HfTi3O8 (P-4m2, no. 115) | revPBE | cell volume 129.1 Å³ | number of formula units Z 1
Ni2AgSn (F-43m) | LDA | conventional cell volume (Z = 4) 222.3 Å³ | volume per atom 13.89 Å³
HfTaF6 (Fm-3m, no. 225) | PBEsol (remark: doubtful: a missing or small moment may come from starting with too little spin, or none) | unit cell volume (32 atoms) 557.6 Å³
Ti5MoN6 (P-3m1, no. 164) | r²SCAN+SOC | unit-cell volume 114.8 Å³ | number of formula units Z 1
MnZn2N3 (Cmc21) | PBEsol (remark: not the ground state) | unit cell volume (Z = 4) 264.4 Å³
InGaZnO4 (R3m) | PBEsol | unit cell volume (hexagonal axes) 245.9 Å³ | number of atoms in the cell 21
antiperovskite Co3SnC | r²SCAN | conventional cell volume (5 atoms) 55.95 Å³
PdSb6P (R-3m, no. 166) | LDA | cell volume V (hexagonal axes) 575.0 Å³ | number of atoms in the cell 24
Sc6ReSb2 (P-62m) | r²SCAN+rVV10 | conventional cell volume 201.2 Å³ | number of formula units Z 1
Mn2Ni4CuSb (I4/mmm) | r²SCAN | cell volume (16 atoms) 204.3 Å³
HfNbTi2O8 (Pm) | MACE-MPA-0 (machine-learned potential) | unit cell volume (Z = 1) 140.4 Å³
B2 PdIn | PBE0 | unit-cell volume (Z = 1) 34.92 Å³ | volume per atom 17.46 Å³
CdPbSSe (R3m, no. 160) | PET-OMat-S+D3(BJ) (machine-learned potential) | volume of the unit cell (hexagonal axes, 12 atoms) 378.2 Å³
MgGa2HfO6 (R3, no. 146) | PBEsol | volume of the conventional unit cell (hexagonal axes, 30 atoms) 314.8 Å³
PdSbSe (Pmn2_1, no. 31) | PET-MAD-S 1.6 (machine-learned potential) | volume of the conventional unit cell 135.5 Å³ | number of formula units Z 2
ZrAlZn (I4mm, no. 107) | r²SCAN+SOC | cell volume V (6 atoms) 104.2 Å³ | volume per atom 17.36 Å³
Al3PAsSb (Imm2, no. 44) | PET-OMAD-S+D3(BJ) (machine-learned potential) | unit cell volume 278.8 Å³ | number of atoms in the cell 12
CsZn4P3 (R-3m, no. 166) | r²SCAN+rVV10 | cell volume V (hexagonal axes) 505.4 Å³ | number of atoms in the cell 24
Mg2Si (Fm-3m, no. 225) | RPBE | unit cell volume 263.5 Å³ | number of formula units Z 4 | volume per atom 21.96 Å³
Co2Si-type Sr2Ge | PBEsol | unit cell volume (Z = 4) 390.5 Å³
Sc2GaN3 (Immm) | r²SCAN | cell volume V 130.3 Å³ | number of atoms in the cell 12
KBaI3 (R-3, no. 148) | PET-OMat-S+D3(BJ) (machine-learned potential) | unit cell volume (hexagonal axes) 1521 Å³ | number of formula units Z 6
Ag2AuSn (P3m1, no. 156) | TPSS | unit cell volume 77.15 Å³ | number of atoms in the cell 4
Nb2V2O5 (C2/m, no. 12) | r²SCAN+U | conventional cell volume 599.9 Å³ | number of atoms in the cell 54
HfGeTi2O8 (P2) | MACE-MPA-0 (machine-learned potential) | unit cell volume (Z = 1) 145.9 Å³
CsKH2F4 (I422, no. 97) | PBE+D3(BJ) | unit cell volume 270.2 Å³ | number of formula units Z 2
Ag7Al3 (P-1, no. 2) | EAM (force field) | unit cell volume (Z = 1) 168.1 Å³
Zn4In3Ge4Te12 (P3m1, no. 156) | r²SCAN+rVV10 | cell volume V (23 atoms) 651.8 Å³
PtWSe4 (P2/m, no. 10) | rev-vdW-DF2 | volume of the unit cell 129.4 Å³ | number of formula units Z 1 | volume per atom 21.57 Å³
MoCo3GeSi3 (R3) | PBE | cell volume V (hexagonal axes) 298.7 Å³ | number of atoms in the cell 24
BaRhIrB2 (I-4m2, no. 119) | r²SCAN | unit cell volume 176.4 Å³ | number of formula units Z 2
GaAlNP (P3m1, no. 156) | B1WC | unit cell volume 60.79 Å³ | number of formula units Z 1 | volume per atom 15.20 Å³